{"compound": "BaCaO4Si", "space_group": "P2_1/m, #11", "method": "r2SCAN + spin-orbit coupling", "SOC-induced valence-band spin splitting [meV]": 0.00, "valence-band spin-splitting coefficient α [eV Å]": 0.00, "spin splitting Δ_CB [meV]": 0.00, "spin-splitting parameter α of the conduction band [eV Å]": 0.00}
{"compound": "GeSi", "space_group": "P2_1, #4", "method": "r²SCAN", "average volume per atom [Å3/atom]": 21}
{"compound": "GeMgO3", "space_group": "R3, #146", "system": "biaxially strained by -3.6% in the (0001) plane", "method": "rigid-ion Morse (force field)", "total energy per atom referenced to zero strain [meV/atom]": 37.55, "mean in-plane stress σ_∥ (positive = tensile) [GPa]": -18.11}
{"compound": "Cr5NiV6", "space_group": "Immm, #71", "method": "r²SCAN", "average volume per atom [Å3/atom]": 13}
{"compound": "NiO6PtSb", "space_group": "P4_2nm, #102", "method": "r2SCAN+U", "D(E_F) [per eV per atom]": 0.21}
{"compound": "C6H7BrO3", "space_group": "P212121", "method": "r2SCAN+rVV10", "mean Bader atomic volume of carbon [Å^3]": 8.2, "mean Bader atomic volume of hydrogen [Å^3]": 5.0, "mean Bader atomic volume of oxygen [Å^3]": 15.4, "mean Bader atomic volume of bromine [Å^3]": 33.7}
{"compound": "CrGe", "system": "(10-10)-cut slab, thickness ≈ 12 Å", "method": "HISS", "near-Fermi-level density of states (DOS, window half-width ≈ 0.2 eV) [states/eV per atom]": 0.346}
{"compound": "Hf2N3S3Ti4", "space_group": "C2/c, #15", "method": "r²SCAN", "plasma energy ħω_p [eV]": 3.51, "Fermi-surface rms average of v_F [×10⁵ m/s]": 3.79, "resistivity–mean free path product (ρλ) [×10⁻¹⁶ Ω m²]": 15.7, "minimum plasma frequency [eV]": 2.56, "largest principal value of ω_p [eV]": 3.94, "ρλ along the most favorable axis [×10⁻¹⁶ Ω m²]": 12.8}
{"compound": "Cs3AsO4", "space_group": "P63", "method": "GGA-PBEsol", "remark": "doubtful", "hole effective mass (harmonic mean over directions) [m0]": 4.917}
{"compound": "AlAu2Hf2", "space_group": "Cmmm, #65", "method": "r²SCAN", "imaginary part of the interband dielectric function at 0.5 eV": 73, "imaginary part of the interband dielectric function at 0.75 eV": 54, "imaginary part of the interband dielectric function at 1 eV": 33, "imaginary part of the interband dielectric function at 1.25 eV": 24, "imaginary part of the interband dielectric function at 1.5 eV": 19, "imaginary part of the interband dielectric function at 2 eV": 16}
{"compound": "O6Sr3W", "space_group": "P2_1/c, #14", "method": "r²SCAN", "average volume per atom [Å3/atom]": 14}
{"compound": "GeMn2O6Zn", "space_group": "R3, #146", "system": "calculated at 300 K", "method": "r2SCAN+U", "50% thermal conductivity accumulation frequency at 100 nm grain size [1/cm]": 84, "90% thermal conductivity accumulation frequency at 100 nm grain size [1/cm]": 225}